We ran GGA-PBEsol on orthorhombic RuPtAl2 (space group #47) and found that its lowest optical phonon at the zone centre (negative if imaginary) is 110.0 cm⁻¹, its resistivity from phonons at 300 K (in the basal plane) is 8.406 μΩ cm, its resistivity from phonons at 300 K (along c) is 6.158 μΩ cm, its electron-phonon coupling constant λ is 0.252 and its electrons' mean free path at 300 K is 31.10 nm.
We ran SevenNet-0 (machine-learned potential) on trigonal CoNiW2P4 (space group #164) and found that its lowest optical phonon at the zone centre (negative if imaginary) is 65.13 cm⁻¹.
When trigonal Pt2Ni3Ge4 (space group #156) is calculated with GGA-PBEsol, the lowest optical phonon at the zone centre (negative if imaginary) is 46.77 cm⁻¹.
When CaSr3S4 (space group Cmmm) is calculated with HSE, the lowest optical phonon at the zone centre (negative if imaginary) is 90.67 cm⁻¹.